First-principles data

r2SCAN gives AlCo2Nd2 (Immm) a molecular-field ordering temperature without the contribution of the 4f moments of 775 K, a θ_CW without 4f moments of 775 K and a magnon bandwidth of 653 meV.

r2SCAN + spin-orbit coupling predicts that InORbSe (Pmc2_1) has a valence-band spin splitting Δ_v of 12 meV, a VB spin-splitting coefficient α of 0.10 eV Å, a CB spin splitting of 0.00 meV and a conduction-band spin-splitting coefficient α of 0.10 eV Å.

PBEsol gives Cd2SnTe5Zn2 (Imm2) a CBM effective mass of 0.23 m_0.

rev-vdW-DF2 gives Co3In3Pd2 (P-62m) a D(E) averaged from about 0.2 eV below to about 0.2 eV above E_F of 1.132 states/eV per atom, a degree of spin polarisation around E_F of -66.97 % and a largest local spin magnetic moment μ_spin of 1.379 μB.

r2SCAN predicts that the (0 0 1) surface plane of Ga2O14P4Sr (P-1) (outermost layer a half-occupied layer of SrGa, subsurface O) has an outward relaxation of surface Ga atoms relative to the slab center of -0.86 Å and an outward relaxation of surface Sr atoms relative to the slab center of -0.38 Å.

r2SCAN gives Ir4Mg3Zr (Im-3m) an imaginary part of the dielectric constant due to interband transitions at 0.5 eV of 55, an imaginary part of the dielectric constant due to interband transitions at 0.75 eV of 41, an imaginary part of the dielectric constant due to interband transitions at 1 eV of 20, an imaginary part of the dielectric constant due to interband transitions at 1.25 eV of 14, an imaginary part of the dielectric constant due to interband transitions at 1.5 eV of 12 and an imaginary part of the dielectric constant due to interband transitions at 2 eV of 20.

r2SCAN+U shifted to the HSE06 gap gives Mg30ZnFeO32 (P4/mmm) a direct absorption onset at α = 1 μm⁻¹ of 5.72 eV, a calculated absorption onset energy minus bandgap of 1.99 eV, a direct absorption onset at α = 10 μm⁻¹ of 6.22 eV, a linear absorption coefficient (direct transitions, 589 nm) of 0.00 per μm and a maximum theoretical PV efficiency for a 0.5-micrometer-thick absorber (direct absorption only) of 0.0 %.

r2SCAN+D3(BJ) predicts that a neutral Ti vacancy (site 2 of 2) in SnTe8Ti4 (R-3m) (26-atom host supercell, chemical potentials taken from the elemental phases) (remark: doubtful: it includes the strain energy of another functional's geometry) has a defect formation enthalpy ΔH_f of 3.03 eV.

r2SCAN+rVV10 predicts that glassy Si–Al–Hf–O–N (14.5 at.% Si, 11.2 at.% Al, 10.5 at.% Hf, 57.4 at.% O and 6.4 at.% N) (remark: a learned potential made the glass) has a ⟨Z*⟩ of Al of 2.86 e, a ⟨Z*⟩ of Hf of 4.45 e, a ⟨Z*⟩ of N of -2.37 e, a ⟨Z*⟩ of O of -1.96 e and a ⟨Z*⟩ of Si of 3.35 e.

r2SCAN gives the (10-10) surface plane of GeNNa (P6_3mc) a surface energy γ of 0.96 J/m².

r2SCAN predicts that Ba3ZnOs2O9 (P63/mmc) has a mean Bader basin volume V_Bader of Ba of 21.7 Å^3, a mean Bader basin volume V_Bader of Zn of 8.6 Å^3, a mean Bader basin volume V_Bader of Os of 10.4 Å^3 and a mean Bader basin volume V_Bader of O of 12.3 Å^3.

r2SCAN+U predicts that AlCrMnO4 (Imma) (temp. 300 K) has a lattice thermal conductivity of 27 W m-1 K-1, a lattice thermal conductivity κ_pure of isotopically pure material of 27 W m-1 K-1, a lattice thermal conductivity of a polycrystal with 100 nm grains of 13 W m-1 K-1, a thermal diffusivity of the lattice of 9.3 mm²/s, a constant-volume heat capacity of 2.86 MJ/(m³ K) and a mode-heat-capacity-weighted average anharmonic linewidth as a percentage of frequency of 0.77.